First-principles data

When C12H28BrN [I-4, No. 82] is calculated with r2SCAN+rVV10, the energy above hull is 76 meV/atom, the cohesive energy is 4.10 eV/atom and the density is 1.29 g/cm³.
We ran r2SCAN on AgCuP2S6 [C2/c] and found that its energy above hull is 88 meV/atom, its cohesive energy is 3.32 eV/atom and its density is 3.34 g/cm³.
We ran r2SCAN+rVV10 on Tl9CmTe6 [I4/m] and found that its energy above hull is 0.0 meV/atom, its cohesive energy is 3.08 eV/atom, its density is 9.09 g/cm³, its net moment is 0.00 μB per formula unit and its formation energy with spin-orbit coupling is -0.492 eV/atom.
We ran r2SCAN+rVV10 on C16H20MnN10O4S2 [P-1, No. 2] and found that its energy above hull is 193 meV/atom, its cohesive energy is 4.75 eV/atom and its density is 1.66 g/cm³.